Simulation summary

Compound & Symmetry & Case & Theory & Result \\
\hline
GaInAg2Te4 & I-4, no. 82 & Sn_In center, in the growth that favours it most & r2SCAN+rVV10 with HSE06 band edges & ΔHf (EF = E_VBM + Eg/2) 0.57 eV \\
PdAgO2 & P2/m, no. 10 & - & r2SCAN meta-GGA & elastic constant C46 -16.0 GPa \\
FeLi2O2 & C2/m, no. 12 & - & r2SCAN+U & VB1–VB2 splitting in the spin channel of the VBM 0.00 eV \\
NbRh4Pt4 & I4/mmm & - & r2SCAN meta-GGA & mean Bader charge on niobium atoms 1.65 e; mean Bader charge on rhodium atoms -0.05 e; mean Bader charge on platinum atoms -0.36 e \\
SrNp2F11 & Ibam & - & r2SCAN meta-GGA & NN Np–F separation 2.11 Å; NN Sr–F separation 2.51 Å \\
ordered In0.5Al0.5N & P3m1, no. 156 & - & SCAN & harmonic mean of the directional hole effective masses 0.492 m_0 \\
GaCr2Mo & P42/mmc, no. 131 & - & r2SCAN meta-GGA & Cr quadrupolar coupling constant CQ (absolute value) 10.6 MHz; Cr NQR frequency ν_NQR (highest line) 5.93 MHz; principal EFG component Vzz at the Ga site -3.64 ×10²¹ V/m²; η of the EFG at Ga 0.12; Ga quadrupolar coupling constant CQ (absolute value) 15.1 MHz; Ga NQR frequency ν_NQR (highest line) 7.54 MHz \\
In6AgRhBa2 & P-3m1, no. 164 & - & r2SCAN meta-GGA & L* 75; CIELAB a* (+ red, − green) 5; yellowness (b*) -6; chroma C* 8 \\
Ru2VTa3 & P4/mmm, no. 123 & - & r2SCAN meta-GGA & Ru quadrupolar coupling constant CQ (absolute value) 46.6 MHz; Ru NQR frequency ν_NQR (highest line) 14.0 MHz \\
UTlSeS2 & Pmmn, no. 59 & - & r2SCAN+rVV10 & mean Bader charge on thallium atoms 0.59 e; mean Bader charge on uranium atoms 2.12 e; mean Bader charge on selenium atoms -0.77 e; mean Bader charge on sulfur atoms -0.97 e \\
CuNiCaGe2 & I-4m2, no. 119 & - & r2SCAN meta-GGA & calculated energy gap 0.00 eV \\
Ga2Ru2CaC & P4/mmm, no. 123 & - & r2SCAN meta-GGA & L* 75; CIELAB a* (+ red, − green) 3; yellowness (b*) 5; chroma C* 6 \\
Tc2P3 & C2/m, no. 12 & (001) slab, top layer TcP, then P & r2SCAN meta-GGA & vacuum work function 4.83 eV \\
Mn2SiO4 & Pnma, no. 62 & neutral V_Si center, Si-rich & r2SCAN+U & ΔM_tot 4 μ_B \\
tetragonal VLaO4 & I41/amd, no. 141 & - & Boltzmann equation in r2SCAN+U & wave-like tunneling fraction of the lattice thermal conductivity at 600 K from the Boltzmann transport equation with r2SCAN+U 10.52 %; lattice thermal conductivity anisotropy κ_max/κ_min at 600 K (r2SCAN+U, BTE) 1.41; κ_lat along the lowest-conductivity axis (T = 600 K, BTE, r²SCAN+U) 3.57 W m⁻¹ K⁻¹; average phonon linewidth-to-frequency ratio at 600 K from the Boltzmann transport equation with r2SCAN+U 4.42 %; average lattice thermal conductivity at 600 K (r2SCAN+U) 4.05 W m⁻¹ K⁻¹ \\
Co2TaAs3 & Pnma, no. 62 & - & r2SCAN+rVV10 & volumetric mass density 9.25 g/cm3; signed distance to the hull of all other phases (positive above) 174 meV/atom; cohesive energy 4.80 eV/atom; density of states at the Fermi level 0.35 per eV per atom \\
Au4Sn2Sb & P21/m & 119Sn Mössbauer spectrum & r2SCAN meta-GGA & mean IS (vs. CaSnO3 or SnO2) 2.49 mm/s \\
AgNa6Br8 & Fm-3m, no. 225 & - & r2SCAN+rVV10 & reflectance at 450 nm 8 %; reflectance at 550 nm 4 %; reflectance at 633 nm 7 %; reflectance at 650 nm 8 % \\
InAuNi2 & I-4m2, no. 119 & - & HSE06 hybrid DFT & calculated energy gap 0.00 eV \\
AuBa2P & Fm-3m, no. 225 & - & MACE-MPA-0 (machine-learned potential) & bulk modulus K 30 GPa \\
AuRb5OBr2 & Cmcm, no. 63 & - & r2SCAN+rVV10 & mean atomic volume 34.4 Å^3/atom \\
SrBe2N2 & I4/mcm & at 300 K & r2SCAN meta-GGA & percentage ratio of third-order to harmonic forces under classical thermal sampling 14; four-phonon percentage of the total scattering rate of heat-carrying phonons 8; Wigner coherence term as a percentage of total κL 2 \\
CrCs2Cl4 & I4/mmm, no. 139 & - & r2SCAN+U+rVV10 & bulk modulus K 23 GPa \\
(CH6N3)(BF4) & R3m & - & r2SCAN+rVV10 & bulk modulus K 22 GPa \\
Mn5Nb4Li6H30 & I4, no. 79 & - & PBEsol+DMFT at 600 K with a fixed double counting & percentage of magnetic-ion-derived states at the poorer edge of the DMFT gap Eg, reported as 0 if Eg is zero or set by a wide band 0.00 % \\
2H-SiC & P63mc & carriers: both & a model fitted to full electron-phonon transport (PBEsol, on bands fitted to HSE06's, with spin-orbit coupling) & peak directionally averaged thermoelectric power factor for holes, predicted by a model fit to full matrix elements 41 μW/(cm K²) \\
FeV3Zr2 & R-3m, no. 166 & - & r2SCAN + SOC & orbital moment μL of Zr for spins parallel to the c axis -0.001 μ_B; orbital moment μL of V for spins parallel to the c axis -0.012 μ_B; orbital contribution to the Zr magnetic moment with spins oriented along the a axis 0.003 μ_B \\
C12H12BIN2O3 & P-1, no. 2 & - & HSE06 hybrid DFT & calculated Eg (direct) 3.61 eV; calculated band gap including spin-orbit coupling 3.47 eV; calculated Eg^dir (with SOC) 3.55 eV \\
K7NbS6O24 & R-3, no. 148 & - & r2SCAN meta-GGA & ratio of bulk to shear moduli (K/G) 1.82; speed of sound (longitudinal) 4.30 km/s; S-wave velocity VS 2.42 km/s; average acoustic velocity 2.69 km/s; characteristic Debye temperature Θ 316 K; lower limit of lattice thermal conductivity 0.79 W m⁻¹ K⁻¹ \\
Y2ZnGeN4 & I-42m, no. 121 & - & DFT (PBEsol) & bulk modulus K 127 GPa \\
Cs3NaMoWO8 & P3m1 & -1% biaxial strain in the (0001) plane & r2SCAN meta-GGA & lowest optical-branch frequency at the BZ center (negative for an imaginary mode) 38.86 1/cm; average high-frequency dielectric constant 2.755; direction-averaged n(0) 1.660; signed birefringence (nε − nω) 0.030 \\
NH4Sb(PO4)F·H2O & P-1 & - & r2SCAN+rVV10 & Sb quadrupolar coupling constant CQ (absolute value) 381 MHz; Sb NQR frequency ν_NQR (highest line) 114 MHz; principal EFG component Vzz at the P site 0.62 ×10²¹ V/m²; η of the EFG at P 0.17; principal EFG component Vzz at the F site 12.6 ×10²¹ V/m²; η of the EFG at F 0.09 \\